bilayer with ZnPS3 on top of arsenene | r2SCAN+rVV10 with HSE06 band edges | ΔEc (ZnPS3 relative to arsenene): 0.165 eV
bilayer with PtTeSe on top of ZrSeS | r2SCAN+rVV10 with HSE06 band edges | ΔEc (PtTeSe relative to ZrSeS): 0.311 eV
bilayer with PbO on top of GeH | r2SCAN+rVV10 with HSE06 band edges | ΔEc (PbO relative to GeH): 1.37 eV
bilayer with MgI2 on top of ZrSe3 | r2SCAN+rVV10 with HSE06 band edges | ΔEc (MgI2 relative to ZrSe3): 2.06 eV
bilayer with GeI2 on top of In2Se3-up | r2SCAN+rVV10 with HSE06 band edges | ΔEc (GeI2 relative to In2Se3-up): 1.73 eV
bilayer with SnO on top of SnSe2 | r2SCAN+rVV10 with HSE06 band edges | ΔEc (SnO relative to SnSe2): 2.81 eV
bilayer with ZrS3 on top of SiH | r2SCAN+rVV10 with HSE06 band edges | ΔEc (ZrS3 relative to SiH): -1.99 eV